First-principles data

HfMo2Si2C5 (space group P3m1), using the TiMo2Si2C5 cell parameters; r²SCAN; lowest Γ-point phonon frequency excluding acoustic modes (imaginary reported as negative): 21.35 cm⁻¹
ordered Hg0.25Cd0.75S0.25Te0.75 (space group P3m1); LDA; lowest Γ-point phonon frequency excluding acoustic modes (imaginary reported as negative): 18.13 cm⁻¹
Ag4Zn2Al (space group Cmmm); PBEsol; lowest Γ-point phonon frequency excluding acoustic modes (imaginary reported as negative): 67.57 cm⁻¹
Li2MgH4 (space group I4/mmm); PBEsol; lowest Γ-point phonon frequency excluding acoustic modes (imaginary reported as negative): -320.0 cm⁻¹